Q: What does r²SCAN give for SmOF (samarium oxyfluoride) (space group Pnma, #62) (absolute temperature 300 K)?
A: The phonon frequency at which cumulative κ_lat reaches 50% of the total is 68 cm^-1 and the phonon frequency at which cumulative κ_lat reaches 90% of the total is 289 cm^-1.

Q: What does r2SCAN shifted to the HSE06 gap give for Cs2Ge4O9 (cesium tetragermanate) (space group P6_3/m, #176)?
A: The RI (long-wavelength limit) is 1.76, the ion-clamped dielectric constant is 3.09, the refractive index at 589 nm is 1.78, the Δn (long-wavelength limit) is 0.043, the birefringence at 589 nm is 0.046 and the Abbe no. is 49.

Task: estimate the r2SCAN+U result for TlCaUCl6 (space group P-31c, #163).
Answer: average volume per atom 33.8 Å³ per atom

Q: What does r²SCAN give for Rb2NaRhF6 (space group Fm-3m)?
A: The ion-clamped dielectric constant is 2.32, the ionic dielectric constant is 3.23, the refractive index n is 1.52, the birefringence δ is 0.000, the below-bandgap Fresnel reflectance is 0.043 and the electronic polarizability is 11.1 Å³ per formula unit.

Q: What does r2SCAN+rVV10 shifted to the HSE06 gap give for BaGdAgS3 (space group Cmcm)?
A: The theoretical absorption onset relative to the band gap is 0.52 eV, the threshold energy for direct absorption of 10 per micrometer is 3.66 eV, the α_direct at λ = 589 nm is 0.00 per μm and the ideal solar conversion efficiency of a 0.5 micron thick PV cell without phonon-assisted absorption is 3.9 %.

Task: estimate the r2SCAN+rVV10 result for a chemically disordered alloy of Mg0.875Cd0.125GeAs2 (space group I-42d, #122).
Answer: average volume per atom 24.5 Å³ per atom

Task: estimate the r²SCAN result for Pd4BiAs (space group P2_1/m, #11).
Answer: imaginary part of the interband dielectric function at 0.5 eV 91, imaginary part of the interband dielectric function at 0.75 eV 56, imaginary part of the interband dielectric function at 1 eV 39, imaginary part of the interband dielectric function at 1.25 eV 28, imaginary part of the interband dielectric function at 1.5 eV 23 and imaginary part of the interband dielectric function at 2 eV 19

Task: estimate the r2SCAN + spin-orbit coupling result for K3Pb2TaS6 (space group C2/m, #12).
Answer: valence-band spin-splitting energy 0.00 meV, valence-band spin-splitting coefficient α 0.00 eV Å, spin splitting ΔCB 0.00 meV and conduction-band spin-splitting coefficient α 0.00 eV Å

Q: What does HSE give for Gd on Ge's site in amorphous GeO2 (mean over sites) (remark: this method missed its lab check; a learned potential made the glass)?
A: The vertical CTL (0 → -1) vs. VBM is 4.22 eV, the EC − Et, vertical transition 0 → -1 is 1.00 eV, the vertical CTL (-1 → 0) vs. VBM is 0.75 eV and the EC − Et, vertical transition -1 → 0 is 4.48 eV.

Q: What does MS0 give for Fe2AsTe (space group P6_3/mmc, #194)?
A: The magnetic moment is 0.62 Bohr magnetons per atom.

Q: What does r²SCAN give for La3Mg2Sn4 (space group C2/m)?
A: The interband ε2 averaged over 800–2500 nm is 26.

Q: What does r²SCAN give for HfAuAl (space group F-43m, #216) (absolute temperature 300 K)?
A: The phonon frequency at which cumulative κ_lat reaches 50% of the total is 59 cm^-1 and the phonon frequency at which cumulative κ_lat reaches 90% of the total is 103 cm^-1.